Simulation summary

AlNd2N3 (C2/c) | DFT-r2SCAN | unit cell volume: 699.8 Å³ | number of atoms in the cell: 48 | volume per atom: 14.58 Å³
Pb2SeTe (P4/mmm) | PET-OMat-S (machine-learned potential) | unit cell volume: 131.5 Å³ | number of formula units Z: 1